Computed values

LDA run on PbFCl-type NdSF (remark: other calculations of this phase find no net moment) finished: total magnetic moment per formula unit = 3.0 μB
r2SCAN+rVV10 run on Zn2AsI (space group Pna21) finished: total magnetic moment per formula unit = 0.00 μB
r2SCAN run on Yb2PI (space group R-3m) finished: total magnetic moment per formula unit = 0.00 μB
r2SCAN run on Sr3BiO5 (space group Cc) finished: total magnetic moment per formula unit = 0.00 μB
r2SCAN+U run on Cu2NiTeO6 (space group Ibca) finished: total magnetic moment per formula unit = 0.00 μB
PBEsol run on Mn2Co5Pt (space group P4mm) (remark: another spin order may be lower) finished: total magnetic moment per formula unit = 15.10 μB
rev-vdW-DF2 run on Pb3S2I2 (space group C2/m) finished: total magnetic moment per formula unit = 0.00 μB
r2SCAN+D4 run on SiOCl2 (space group C2/m) finished: total magnetic moment per formula unit = 0.00 μB